Task: estimate the r²SCAN+rVV10 result for Tl4As2S5 (Cm).
Answer: formation enthalpy -0.33 eV atom⁻¹

Q: What does r2SCAN give for Mn3Ni12Ge (P4/mmm)?
A: The formation enthalpy is -0.21 eV atom⁻¹.

Q: What does r2SCAN give for Li2CeFeH8 (P2/m)?
A: The formation enthalpy is -0.35 eV atom⁻¹.

Q: What does LDA give for Ba2Sr2As2O (I4/mmm) (remark: doubtful: it includes the strain energy of another functional's geometry)?
A: The formation enthalpy is -1.78 eV atom⁻¹.

Task: estimate the SG4 result for Ti2W2CN (Imm2).
Answer: formation enthalpy -0.60 eV atom⁻¹

Q: What does r²SCAN+rVV10 give for 1T-CoTe2?
A: The formation enthalpy is -0.17 eV atom⁻¹.
As measured, CoTe2 (Pnnm) has a formation enthalpy of -19.5 kcal/mol (measured at 603-723 K, corrected to 298 K with estimated heat capacity change, emf cell).

Q: What does r²SCAN+U give for WMoO6 (R-3)?
A: The formation enthalpy is -1.98 eV atom⁻¹.

Q: What does r2SCAN give for FeCo2Pt6Ni3 (C2/m)?
A: The formation enthalpy is -0.20 eV atom⁻¹.

Q: What does r2SCAN give for Fr2TlInF6 (Fm-3m)?
A: The formation enthalpy is -2.75 eV atom⁻¹.

Q: What does r2SCAN give for K2Pd(NO3)4 (P21/c)?
A: The formation enthalpy is -0.72 eV atom⁻¹.

Task: estimate the PET-OMat-S (machine-learned potential) result for Cd6HgS6Se (R3m).
Answer: formation enthalpy -0.57 eV atom⁻¹

Q: What does OFR2 give for SrLa2AlO (P4/mmm)?
A: The formation enthalpy is -1.33 eV atom⁻¹.

Task: estimate the r2SCAN result for VMo6 (R-3m).
Answer: formation enthalpy -0.07 eV atom⁻¹

Task: estimate the r2SCAN result for Y4Ge5Si2 (P2/m).
Answer: formation enthalpy -0.72 eV atom⁻¹

Q: What does r2SCAN give for VFeCoSn (F-43m)?
A: The formation enthalpy is 0.01 eV atom⁻¹.

Task: estimate the HSE06 result for MgRhCo2C (P4/mmm) (remark: doubtful: it includes the strain energy of another functional's geometry).
Answer: formation enthalpy -0.18 eV atom⁻¹

Task: estimate the r2SCAN result for Ba2CaIr4Ge4 (Cmcm).
Answer: formation enthalpy -0.73 eV atom⁻¹

Task: estimate the r2SCAN result for LaMn2Rh3 (P6/mmm).
Answer: formation enthalpy -0.48 eV atom⁻¹

Task: estimate the r2SCAN result for Zr2Cu2Ga3 (Cmcm).
Answer: formation enthalpy -0.51 eV atom⁻¹

Q: What does r2SCAN give for SrGa2B2O7 (Cmcm)?
A: The formation enthalpy is -2.57 eV atom⁻¹.

Task: estimate the r2SCAN result for Li8GdO6 (R-3).
Answer: formation enthalpy -2.14 eV atom⁻¹

Task: estimate the r2SCAN result for CsBe2F5 (P4132).
Answer: formation enthalpy -3.44 eV atom⁻¹

Task: estimate the r2SCAN result for PdCuGa6 (C2/m).
Answer: formation enthalpy -0.15 eV atom⁻¹

Q: What does r²SCAN+rVV10 give for Sc2Te2Se (R-3m)?
A: The formation enthalpy is -1.55 eV atom⁻¹.

Task: estimate the r2SCAN result for CuSnBiTe3 (P21/m) (remark: doubtful: it includes the strain energy of another functional's geometry).
Answer: formation enthalpy -0.15 eV atom⁻¹

Q: What does r2SCAN give for V3Co (Fm-3m)?
A: The formation enthalpy is -0.07 eV atom⁻¹.

Q: What does r²SCAN+rVV10 give for Ni(C2H3N)2Br2·4H2O (P21/c)?
A: The formation enthalpy is -0.57 eV atom⁻¹.

Task: estimate the r2SCAN result for AgBiTe2 (R-3m).
Answer: formation enthalpy -0.18 eV atom⁻¹

Q: What does r²SCAN+rVV10 give for CrNbC2 (Pmm2)?
A: The formation enthalpy is 0.02 eV atom⁻¹.

Q: What does r²SCAN+rVV10 give for Cs2PaI2Br4 (C2/m)?
A: The formation enthalpy is -1.80 eV atom⁻¹.

Q: What does r2SCAN give for CaRh3Ge6 (Cmcm)?
A: The formation enthalpy is -0.43 eV atom⁻¹.

Task: estimate the r2SCAN result for DyCuIn (P-62m).
Answer: formation enthalpy -0.51 eV atom⁻¹